Simulation summary

We ran r²SCAN on HfNiRhIr (space group Pmmm) and found that its electric field gradient V$_{zz}$ at Ni is 0.80 ×10²¹ V/m².
When VPd$_6$Sb (space group P4/mmm) is calculated with r²SCAN, the electric field gradient V$_{zz}$ at V is -1.91 ×10²¹ V/m², the V quadrupolar asymmetry parameter η$_Q$ is 0.00, the V quadrupolar coupling constant C$_Q$ (absolute value) is 2.41 MHz, the frequency of the uppermost V NQR line is 0.516 MHz, the electric field gradient V$_{zz}$ at Sb is 1.27 ×10²¹ V/m² and the Sb quadrupolar asymmetry parameter η$_Q$ is 0.00.
When Y3Fe2CoNi6 (space group R-3m) is calculated with r²SCAN, the electric field gradient V$_{zz}$ at Ni is 2.29 ×10²¹ V/m², the Ni quadrupolar asymmetry parameter η$_Q$ is 0.99, the Ni quadrupolar coupling constant C$_Q$ (absolute value) is 8.97 MHz and the frequency of the uppermost Ni NQR line is 5.17 MHz.
We ran r2SCAN+rVV10 on monoclinic Rb2Ca2USe6 (space group C2/m, No. 12) and found that its electric field gradient V$_{zz}$ at Rb is -4.37 ×10²¹ V/m², its Rb quadrupolar asymmetry parameter η$_Q$ is 0.29, its Rb quadrupolar coupling constant C$_Q$ (absolute value) is 14.1 MHz, its frequency of the uppermost Rb NQR line is 7.15 MHz, its electric field gradient V$_{zz}$ at Ca is 0.66 ×10²¹ V/m² and its Ca quadrupolar asymmetry parameter η$_Q$ is 0.17.
When AgCu2SiF8 (space group P-1) is calculated with r2SCAN+U, the electric field gradient V$_{zz}$ at Si is -0.45 ×10²¹ V/m² and the Si quadrupolar asymmetry parameter η$_Q$ is 0.11.
When NiPdZnGa (space group P4mm) is calculated with r²SCAN, the electric field gradient V$_{zz}$ at Ga is -0.90 ×10²¹ V/m², the Ga quadrupolar asymmetry parameter η$_Q$ is 0.00, the Ga quadrupolar coupling constant C$_Q$ (absolute value) is 3.73 MHz and the frequency of the uppermost Ga NQR line is 1.86 MHz.
When Ca$_2$Co (space group C2/m) is calculated with r2SCAN+rVV10, the electric field gradient V$_{zz}$ at Co is -2.27 ×10²¹ V/m², the Co quadrupolar asymmetry parameter η$_Q$ is 0.31, the Co quadrupolar coupling constant C$_Q$ (absolute value) is 23.0 MHz and the frequency of the uppermost Co NQR line is 4.88 MHz.
We ran r²SCAN on BaCa$_2$Al (space group P4mm) and found that its electric field gradient V$_{zz}$ at Ba is -5.24 ×10²¹ V/m², its Ba quadrupolar asymmetry parameter η$_Q$ is 0.00, its Ba quadrupolar coupling constant C$_Q$ (absolute value) is 29.9 MHz, its frequency of the uppermost Ba NQR line is 14.9 MHz, its electric field gradient V$_{zz}$ at Al is -1.09 ×10²¹ V/m² and its Al quadrupolar asymmetry parameter η$_Q$ is 0.00.
When ZrMn2Si2 (space group I4/mmm) is calculated with r²SCAN, the electric field gradient V$_{zz}$ at Zr is -3.33 ×10²¹ V/m², the Zr quadrupolar asymmetry parameter η$_Q$ is 0.00, the Zr quadrupolar coupling constant C$_Q$ (absolute value) is 14.2 MHz, the frequency of the uppermost Zr NQR line is 4.26 MHz, the electric field gradient V$_{zz}$ at Mn is 3.01 ×10²¹ V/m² and the Mn quadrupolar asymmetry parameter η$_Q$ is 0.00.
We ran r²SCAN on BaTa2O3(PO4)2 (space group R-3m) and found that its electric field gradient V$_{zz}$ at Ba is -1.81 ×10²¹ V/m², its Ba quadrupolar asymmetry parameter η$_Q$ is 0.00, its Ba quadrupolar coupling constant C$_Q$ (absolute value) is 10.3 MHz, its frequency of the uppermost Ba NQR line is 5.17 MHz, its electric field gradient V$_{zz}$ at Ta is -6.66 ×10²¹ V/m² and its Ta quadrupolar asymmetry parameter η$_Q$ is 0.00.
We ran r²SCAN on MnFeSb (space group Pnma) and found that its electric field gradient V$_{zz}$ at Mn is -5.61 ×10²¹ V/m², its Mn quadrupolar asymmetry parameter η$_Q$ is 0.03, its Mn quadrupolar coupling constant C$_Q$ (absolute value) is 44.7 MHz, its frequency of the uppermost Mn NQR line is 13.4 MHz, its electric field gradient V$_{zz}$ at Fe is -2.90 ×10²¹ V/m² and its Fe quadrupolar asymmetry parameter η$_Q$ is 0.09.
When La$_2$Ni$_3$PtAs$_4$ (space group P-4m2) is calculated with r²SCAN, the electric field gradient V$_{zz}$ at La is -2.33 ×10²¹ V/m², the La quadrupolar asymmetry parameter η$_Q$ is 0.69, the La quadrupolar coupling constant C$_Q$ (absolute value) is 11.6 MHz and the frequency of the uppermost La NQR line is 2.36 MHz.
We ran r²SCAN on YCr$_6$Ge$_6$ (space group Amm2) and found that its electric field gradient V$_{zz}$ at Y is 2.19 ×10²¹ V/m² and its Y quadrupolar asymmetry parameter η$_Q$ is 0.29.
When Y$_8$GeBi$_3$Te$_4$ (space group R-3m) is calculated with r2SCAN+rVV10, the electric field gradient V$_{zz}$ at Ge is 0.95 ×10²¹ V/m², the Ge quadrupolar asymmetry parameter η$_Q$ is 0.00, the Ge quadrupolar coupling constant C$_Q$ (absolute value) is 4.50 MHz, the frequency of the uppermost Ge NQR line is 0.750 MHz, the electric field gradient V$_{zz}$ at Bi is 3.79 ×10²¹ V/m² and the Bi quadrupolar asymmetry parameter η$_Q$ is 0.02.
We ran r2SCAN+rVV10 on Tl4ZnCl6 (space group Cc) and found that its electric field gradient V$_{zz}$ at Zn is -0.59 ×10²¹ V/m², its Zn quadrupolar asymmetry parameter η$_Q$ is 0.78, its Zn quadrupolar coupling constant C$_Q$ (absolute value) is 1.75 MHz and its frequency of the uppermost Zn NQR line is 0.480 MHz.
When PtTeS (space group C2/m) is calculated with r2SCAN+rVV10, the electric field gradient V$_{zz}$ at Te is -6.64 ×10²¹ V/m², the Te quadrupolar asymmetry parameter η$_Q$ is 0.60, the electric field gradient V$_{zz}$ at S is -4.40 ×10²¹ V/m², the S quadrupolar asymmetry parameter η$_Q$ is 0.02, the S quadrupolar coupling constant C$_Q$ (absolute value) is 7.38 MHz and the frequency of the uppermost S NQR line is 3.69 MHz.